First-principles data

compound  space group  theory  result
Fe2CuAl5  Pnnm  r²SCAN  unit cell volume (Z = 2) 241.1 Å³
Al5As2Sb3  Cm  PET-MAD-S 1.6+D3(BJ) (machine-learned potential)  volume of the unit cell 526.2 Å³; number of formula units Z 2
BaMgSi  Pnma  DFT-LDA  cell volume 310.6 Å³; number of formula units Z 4; volume per atom 25.88 Å³
CuAs  P63/mmc  r²SCAN  unit cell volume (Z = 2) 63.12 Å³; volume per atom 15.78 Å³